crystal	symmetry	method	result
RbTlF2	Pmmn	r2SCAN meta-GGA	cell volume V 174.6 Å³; number of formula units Z 2
GaAlO3	P21/m	DFT (PBEsol)	unit cell volume 107.7 Å³; number of formula units Z 2
NiAs-type MgTe	-	rev-vdW-DF2	cell volume 106.3 Å³; number of formula units Z 2
Cs2 S4 Tl1 V1	I-42m	DFT (PBE)	volume of the unit cell 544.0 Å³; number of formula units Z 2